When Ir4Al (space group I4/m) is calculated with r²SCAN, the states at Fermi level with spin-orbit coupling is 0.89 per eV per atom and the cohesive energy with spin-orbit coupling is 6.15 eV/atom.
When CsHg2PuCl8 (space group P-1) is calculated with HSE, the calculated band gap is 2.84 eV.
We ran r²SCAN on Ti8FeCo2 (space group C2/m) and found that its states at the Fermi level per eV per atom of its element (Ti 3d) is 0.56, its states at the Fermi level per eV per atom of its element (Fe 3d) is 0.24 and its states at the Fermi level per eV per atom of its element (Co 3d) is 0.34.
We ran r²SCAN on Sc8InS4 (space group I4/m) and found that its resistivity rise at 300 K is 0.37 % per K, its resistivity at 77 K is 8.0 μΩ cm, its resistivity of 8nm wire along best of three axes at 300 K is 45 μΩ cm, its current weighted mean free path at 300 K is 8.4 nm, its Drude lifetime at 300 K is 23 fs and its electronic thermal conductivity by Wiedemann Franz at 300 K is 14 W/(m K).
We ran r²SCAN on Ba8Al10O5(BO3)12 (space group P-1) and found that its calculated least direct gap is 5.14 eV.
We ran r²SCAN+rVV10 on a monoclinic NbTe2(20-1)/fcc Cu(111) junction and found that its work of separation is 1.29 J/m², its shortest distance across is 2.55 Å and its contact potential is 0.166 eV.
When an In dopant on a Cd site (InCd) in Cd4TeSe2S (space group I-42m) (under the most favorable growth conditions for the defect) is calculated with r²SCAN+rVV10 with HSE06 band edges, the formation energy with Fermi level in mid gap is -0.34 eV.
When Na3Ca2PuO6 (space group C2/m) is calculated with r²SCAN+U, the sizes of spin moments (with spin-orbit coupling, Pu) is 2.60 μB and the net spin moment (with spin-orbit coupling) is 2.84 μB per formula unit.
We ran r²SCAN on Li2TcO3 (space group C2/c) and found that its energy above hull is 10 meV/atom, its cohesive energy is 5.00 eV/atom and its density is 4.99 g/cm³.
When CsRb2KH4 (space group Cmmm) is calculated with PET-OMat-S (machine-learned potential), the formation energy is -0.18 eV/atom.
When α-PbNi(SeO3)2 is calculated with r²SCAN+U, the formation energy is -1.16 eV/atom.
We ran r²SCAN on KSrCuH4 (space group P21/m) and found that its hole mass (along b) is 2.3 m_e and its hole mass (at 4° from a) is 23 m_e.
When CoNiZnGe (space group I-4m2) is calculated with GGA-PBEsol, the volume is 11.5 Å³/atom.
When NiAuPb2 (space group P-3m1) is calculated with r²SCAN, the volume is 21.9 Å³/atom.
We ran r²SCAN on SrAg2In2 (space group C2/m) and found that its permittivity at 633 nm (ε1) is -14 and its permittivity at 633 nm (ε2) is 13.
We ran r²SCAN on Mg4TaRh5 (space group P4/mmm) (remark: metallic, and in good metals electrons carry most of the heat) and found that its bulk over shear modulus is 2.01, its longitudinal sound speed is 5.16 km/s, its transverse sound speed is 2.82 km/s, its mean sound speed is 3.15 km/s, its Debye temperature is 379 K and its minimum lattice thermal conductivity is 0.98 W/(m K).
When MgCdHf2O6 (space group Amm2) is calculated with r²SCAN+D3(BJ), the mean electronic relative permittivity is 4.339 and the long-wavelength refractive index (mean over directions) is 2.083.
We ran r²SCAN on Li2MnSnS4 (space group Pc) and found that its Neel temperature is 16 K, its mean field temperature is 21 K, its Curie Weiss temperature is -28 K, its magnon bandwidth is 2.4 meV, its fastest magnon speed is 1.5 km/s and its slowest magnon speed is 1.2 km/s.
When Sr2FeNbO6 (space group P21/c) is calculated with r²SCAN+U shifted to the HSE06 gap, the refractive index at long wavelengths is 2.16, the electronic permittivity is 4.66, the refractive index at 589 nm is 2.24, the birefringence at long wavelengths is 0.010, the birefringence at 589 nm is 0.010 and the Abbe number is 19.
We ran HSE on Y2CoRhC (space group P4/mmm) and found that its calculated band gap is 0.00 eV.
We ran r²SCAN on the (001) surface of NbSb2 (space group C2/m) (ending in Sb over Nb) and found that its work function is 4.82 eV.
We ran RPA+ on r²SCAN's orbitals on interstitial Hf (Hf_i) diffusion in ZnTe (+2 charge state) (remark: this method missed its lab check) and found that its migration barrier (in all three dimensions) is 0.86 eV.
When CrO(OH) (space group Pmn21) is calculated with r²SCAN+U, the vibrational free energy (50 K) is 135 meV/atom, the vibrational free energy (100 K) is 135 meV/atom, the vibrational free energy (200 K) is 131 meV/atom, the vibrational free energy (298 K) is 123 meV/atom, the vibrational free energy (600 K) is 72 meV/atom and the vibrational free energy (1000 K) is -43 meV/atom.
We ran r²SCAN on MnAl3 (space group P-1) (no spin) and found that its volume is 14.4 Å³/atom.
When Ni5B2 (space group C2/c) is calculated with r²SCAN, the bulk modulus is 249 GPa.
When CrB-type ThCo is calculated with r²SCAN, the electron phonon coupling lambda is 0.47, the three lowest branches share of lambda is 48 %, the superconducting temperature is 0.48 K, the superconducting temperature anisotropic is 0.55 K, the superconducting temperature by McMillan's formula is 0.56 K and the superconducting temperature by Allen and Dynes formula is 0.57 K.
We ran r²SCAN on YPd2F11 (space group I4/mcm) and found that its energy above hull is 52 meV/atom, its cohesive energy is 3.80 eV/atom and its density is 4.44 g/cm³.
We ran r²SCAN on KNpTaO6 (space group Imma) and found that its energy above hull is 61 meV/atom, its cohesive energy is 6.27 eV/atom, its density is 5.99 g/cm³ and its formation energy with spin-orbit coupling is -2.948 eV/atom.
When VOF2 (space group P1) is calculated with r²SCAN+U, the effective density of valence states at 300 K is 5.8e+20 per cm³, the distance to the next valence band of its spin is 0.02 eV and the distance to the valence top of the other spin is 1.74 eV.
We ran HSE on YCuSnSeS2 (space group Cmcm) and found that its calculated least direct gap is 2.17 eV, its calculated band gap with spin-orbit coupling is 1.69 eV and its calculated least direct gap with spin-orbit coupling is 2.13 eV.
When K3In3RuO8 (space group R-3m) is calculated with r²SCAN, the energy above hull is 21 meV/atom, the cohesive energy is 4.27 eV/atom and the density is 5.10 g/cm³.
When C13H11BF2N2O (space group P-1) is calculated with r²SCAN+rVV10 shifted to the HSE06 gap, the refractive index at 589 nm (nearly perpendicular to the ac plane) is 1.68, the refractive index at 589 nm (at 26° from c) is 1.98 and the refractive index at 589 nm (at 25° from a) is 2.08.